{"formula": "CsK2BO3", "sg": "Pmmn", "xc": "DFT (r2SCAN)", "a-axis hole effective mass [m0]": 2.6, "hole effective mass along c [m0]": 8.4, "effective mass of holes in the b direction [m0]": 8.6}
{"formula": "C16H6S6", "sg": "C2/c", "xc": "r2SCAN+rVV10", "effective mass of holes in the b direction [m0]": 1.2, "hole band mass in a direction inclined at 2° to [100] [m0]": 1.8}
{"formula": "Na2LiVS4", "sg": "Pmn21, No. 31", "xc": "DFT (r2SCAN)", "a-axis hole effective mass [m0]": 1.3, "effective mass of holes in the b direction [m0]": 2.1, "hole effective mass along c [m0]": 2.8}
{"formula": "Sr4CoO6", "sg": "R-3c", "xc": "r2SCAN+U", "hole effective mass in the ab plane [m0]": 2.8, "hole effective mass along c [m0]": 2.4}
{"formula": "Na2Sr3Cl8", "sg": "C2/m, No. 12", "xc": "r2SCAN+rVV10", "m_h* along [101] [m0]": 1.9, "effective mass of holes in the b direction [m0]": 10, "hole effective mass at 24° from the c axis [m0]": 14}
{"formula": "YAg2O4", "sg": "C2/c", "xc": "DFT (r2SCAN)", "hole effective mass at 19° from the c axis [m0]": 4.0, "effective hole mass along a direction tilted 19° from the normal to the b–c plane [m0]": 11, "effective mass of holes in the b direction [m0]": 27}
{"formula": "CuAs2O6", "sg": "C2/m", "xc": "DFT (r2SCAN)", "hole effective mass at 42° from the c axis [m0]": 0.94, "effective hole mass along a direction tilted 42° from the normal to the b–c plane [m0]": 12, "effective mass of holes in the b direction [m0]": 21}
{"formula": "RbThTe2Cl", "sg": "P21/m", "xc": "r2SCAN+rVV10", "hole effective mass at 2° from the c axis [m0]": 0.73, "effective mass of holes in the b direction [m0]": 1.8, "effective hole mass along a direction tilted 2° from the normal to the b–c plane [m0]": 11}
{"formula": "Sr4RhBr5", "sg": "C2/m, No. 12", "xc": "r2SCAN+rVV10", "effective mass of holes in the b direction [m0]": 0.30, "hole effective mass along c [m0]": 11}
{"formula": "NiSc2TiO6", "sg": "R3", "xc": "r2SCAN+U", "hole effective mass in the ab plane [m0]": 13, "hole effective mass along c [m0]": 12}
{"formula": "Tl3ZrSb3S8", "sg": "R-3m", "xc": "r2SCAN+rVV10", "hole effective mass in the ab plane [m0]": 0.41, "hole effective mass along c [m0]": 0.52}
{"formula": "molysite (iron trichloride)", "sg": "R-3, No. 148", "xc": "r2SCAN+U+rVV10", "hole effective mass in the ab plane [m0]": 3.7}
{"formula": "RbFe2PdCl8", "sg": "C2/m", "xc": "r2SCAN+U+rVV10", "effective mass of holes in the b direction [m0]": 1.1, "a-axis hole effective mass [m0]": 3.2}
{"formula": "Cu2ZnO4", "sg": "I41/amd", "xc": "DFT (r2SCAN)", "hole effective mass in the ab plane [m0]": 6.3, "hole effective mass along c [m0]": 1.6}
{"formula": "Bi2Se2S", "sg": "R-3m, No. 166", "xc": "r2SCAN+rVV10", "hole effective mass in the ab plane [m0]": 0.31, "hole effective mass along c [m0]": 0.46}
{"formula": "AlRhF6", "sg": "R-3, No. 148", "xc": "DFT (r2SCAN)", "hole effective mass in the ab plane [m0]": 12, "hole effective mass along c [m0]": 7.0}
{"formula": "CsAgCaCl4", "sg": "P21/m, No. 11", "xc": "r2SCAN+rVV10", "effective mass of holes in the b direction [m0]": 1.1, "a-axis hole effective mass [m0]": 22}
{"formula": "EuBiW2O9", "sg": "Pnma, No. 62", "xc": "DFT (r2SCAN)", "hole effective mass along c [m0]": 2.7, "effective mass of holes in the b direction [m0]": 3.6}
{"formula": "Ca2CrVO6", "sg": "P21/c, No. 14", "xc": "r2SCAN+U", "a-axis hole effective mass [m0]": 2.5, "effective mass of holes in the b direction [m0]": 2.7}
{"formula": "zinc selenite (ZnSeO3)", "sg": "C2/m, No. 12", "xc": "r2SCAN+rVV10", "hole effective mass along a direction 21° from [101] [m0]": 1.6, "hole effective mass along a direction 3° from [10−1] [m0]": 2.1, "effective mass of holes in the b direction [m0]": 2.7}
{"formula": "C11H15BO3", "sg": "P-1, No. 2", "xc": "r2SCAN+rVV10", "m_h* along [1−10] [m0]": 7.5}
{"formula": "RaSr4Cl10", "sg": "R-3m, No. 166", "xc": "r2SCAN+rVV10", "hole effective mass in the ab plane [m0]": 2.0, "hole effective mass along c [m0]": 5.4}
{"formula": "FrLiZnTe2", "sg": "I-4m2, No. 119", "xc": "r2SCAN+rVV10", "hole effective mass in the ab plane [m0]": 0.61, "hole effective mass along c [m0]": 2.9}
{"formula": "BaAgBiSe3", "sg": "P21/m, No. 11", "xc": "r2SCAN+rVV10", "effective mass of holes in the b direction [m0]": 0.48, "a-axis hole effective mass [m0]": 5.4}
{"formula": "Tl5MnBr8", "sg": "C2, No. 5", "xc": "r2SCAN+U+rVV10", "a-axis hole effective mass [m0]": 1.1, "effective mass of holes in the b direction [m0]": 19}
{"formula": "neodymium(III) tungstate (Nd2W3O12)", "sg": "C2/c, No. 15", "xc": "DFT (r2SCAN)", "hole effective mass along a direction 4° from [101] [m0]": 4.8, "effective mass of holes in the b direction [m0]": 5.3, "hole effective mass along a direction 19° from [10−1] [m0]": 13}
{"formula": "Sr2CaV2O8", "sg": "R-3m", "xc": "DFT (r2SCAN)", "hole effective mass in the ab plane [m0]": 2.2, "hole effective mass along c [m0]": 5.5}
{"formula": "Tl2VF6", "sg": "Immm, No. 71", "xc": "r2SCAN+U", "a-axis hole effective mass [m0]": 3.4, "hole effective mass along c [m0]": 32, "effective mass of holes in the b direction [m0]": 38}
{"formula": "Tl2PbCl8", "sg": "C2/m, No. 12", "xc": "r2SCAN+rVV10", "effective hole mass along a direction tilted 6° from the normal to the b–c plane [m0]": 1.9, "effective mass of holes in the b direction [m0]": 4.5, "hole effective mass at 6° from the c axis [m0]": 12}
{"formula": "Rb6SrBr8", "sg": "R-3, No. 148", "xc": "r2SCAN+rVV10", "hole effective mass in the ab plane [m0]": 12}
{"formula": "C5H12ClNO2", "sg": "P21, No. 4", "xc": "r2SCAN+rVV10", "effective mass of holes in the b direction [m0]": 3.5, "effective hole mass along a direction tilted 9° from the normal to the b–c plane [m0]": 24}
{"formula": "La5Mg2Mn3O15", "sg": "P-1, No. 2", "xc": "r2SCAN+U", "a-axis hole effective mass [m0]": 0.27, "hole effective mass along a direction 2° from [1−1−1] [m0]": 49}